DFT results

| Compound | Space group | Case | Method | Remark | Result |
|---|---|---|---|---|---|
| orthorhombic niobium nickel telluride NbNiTe5 | Cmcm, #63 | mobile holes (h⁺) | r2SCAN + SOC | The undoped crystal's own electrons and holes change the coefficient by 10 μV/K or more up to 10²¹ per cm³ at 300 K, up to 10²¹ at 600 K and up to 10²¹ at 900 K, and the second set's often at heavier doping and lower temperature too. Those values, of which some even have their sign reversed, hang on the overlap, and on giving electrons and holes the same relaxation time. r2SCAN can close a real gap. HSE06 gives these bands no gap | Seebeck coefficient at 300 K (doping 1e+18 per cm³) 0 μV/K; Seebeck coefficient at 300 K (doping 1e+19 per cm³) 0 μV/K; Seebeck coefficient at 300 K (doping 1e+20 per cm³) -1 μV/K; Seebeck coefficient at 300 K (doping 1e+21 per cm³) -1 μV/K |
| rhombohedral Y-Ir-Zn compound Y4Ir2Zn | R-3m, #166 | - | r²SCAN | metallic, and in good metals electrons carry most of the heat | bulk over shear modulus 3.18; longitudinal sound speed 4.01 km/s; transverse sound speed 1.89 km/s; mean sound speed 2.12 km/s; Debye temperature 222 K; minimum lattice thermal conductivity 0.54 W/(m K) |